DFT results

NbFe3B2 [No. 191] was studied in GGA-PBE, where its conventional cell volume equals 60.90 Å³ and its number of formula units Z equals 1.

calcium hexafluoroplumbate [No. 148] was studied in GGA-PBEsol (remark: doubtful: it relaxed to a cell whose proportions differ from the given one's by over 8%), where its unit cell volume (hexagonal axes) equals 443.1 Å³ and its number of formula units Z equals 3.

Within HSE, Na6S2Se [I4/mmm] is found to have a unit cell volume of 434.3 Å³ and a number of formula units Z of 2.

zinc-blende CdSe [F-43m] was studied in Stillinger-Weber (force field), where its cell volume (Z = 4) equals 221.4 Å³.

Within r²SCAN, SrRu4Sb12 [Im-3] is found to have a unit cell volume of 818.7 Å³ and a number of atoms in the cell of 34.

Sr3CaS4 [No. 221] was studied in GGA-PBEsol, where its cell volume V equals 205.0 Å³ and its number of formula units Z equals 1.

TaOS [No. 31] was studied in GGA-PBE, where its unit cell volume equals 94.46 Å³ and its number of formula units Z equals 2.

Within LDA, FeO [I-4m2] is found to have a unit cell volume of 40.79 Å³, a number of formula units Z of 2 and a volume per atom of 10.20 Å³.

Within r²SCAN, ZrTa2C3 [No. 71] is found to have a unit cell volume of 140.4 Å³, a number of atoms in the cell of 12 and a volume per atom of 11.70 Å³.

Within GGA-PBE, Zn2SeTe [No. 156] is found to have a unit cell volume of 106.2 Å³ and a number of formula units Z of 1.

Within r²SCAN+rVV10, CmPSe4 [No. 2] is found to have a volume of the unit cell of 330.5 Å³, a number of atoms in the cell of 12 and a volume per atom of 27.54 Å³.

Within GGA-PBEsol, Ga3Al3P4N2 [No. 156] is found to have a volume of the unit cell of 201.8 Å³, a number of formula units Z of 1 and a volume per atom of 16.82 Å³.

LaLuAg2Cu2Zn6 [Imm2] was studied in PET-MAD-S 1.6 (machine-learned potential), where its volume of the unit cell (Z = 2) equals 408.9 Å³.

HfZn2 [No. 164] was studied in WC, where its cell volume equals 94.99 Å³ and its number of atoms in the cell equals 6.

Li2MgSnTe4 [No. 10] was studied in r²SCAN, where its volume of the unit cell equals 214.3 Å³ and its number of formula units Z equals 1.

GeSi3O8 [No. 47] was studied in rigid-ion Morse (force field), where its unit-cell volume equals 103.4 Å³ and its number of formula units Z equals 1.

alpha-AgGaO2 [R-3m] was studied in HSEsol, where its conventional cell volume (hexagonal axes, 12 atoms) equals 139.9 Å³.

Within TM, NbMo3 [No. 123] is found to have a conventional cell volume of 64.31 Å³, a number of formula units Z of 1 and a volume per atom of 16.08 Å³.

magnesium chromite [No. 63] was studied in PBE0, where its unit-cell volume (28 atoms) equals 260.1 Å³.

yttrium monochloride [No. 221] was studied in rev-vdW-DF2, where its volume of the conventional unit cell (Z = 1) equals 40.68 Å³.

Within r²SCAN, Li3Zn(CO3)(PO4) [P21] is found to have a unit-cell volume of 264.2 Å³ and a number of formula units Z of 2.

Cd3PbS3Se [No. 38] was studied in GGA-PBEsol, where its volume of the conventional unit cell equals 447.2 Å³ and its number of atoms in the cell equals 16.

Ti3Se4 [No. 176] was studied in r²SCAN, where its conventional cell volume equals 305.5 Å³ and its number of formula units Z equals 2.

Fe6CoPdNi2 [No. 99] was studied in GGA-PBEsol, where its cell volume V equals 114.4 Å³ and its number of atoms in the cell equals 10.

In2Ga2P3Sb [No. 8] was studied in r²SCAN, where its volume of the conventional unit cell equals 401.2 Å³, its number of formula units Z equals 2 and its volume per atom equals 25.08 Å³.

Within GGA-PBEsol, Sn3Ge3Se2STe3 [No. 8] is found to have a cell volume of 623.6 Å³ and a number of formula units Z of 2.

Within r²SCAN+rVV10, Cs2BaGe4 [No. 115] is found to have a unit cell volume (Z = 1) of 254.8 Å³.

Within r²SCAN, LiLaAl2 [No. 225] is found to have a unit cell volume of 363.4 Å³ and a number of formula units Z of 4.

Within r²SCAN, Ag8Zn3Sc4VF28 [No. 2] is found to have a cell volume (Z = 1) of 613.4 Å³.

Zr2NbMoC3 [No. 160] was studied in GGA-PBEsol, where its volume of the unit cell (hexagonal axes) equals 269.1 Å³, its number of atoms in the cell equals 21 and its volume per atom equals 12.81 Å³.

Within rev-vdW-DF2, Pd2PtIn3 [No. 164] is found to have a unit cell volume (Z = 1) of 108.5 Å³.

Within GGA-PBE, anatase-type zirconium dioxide is found to have a volume of the conventional unit cell of 174.9 Å³ and a number of formula units Z of 4.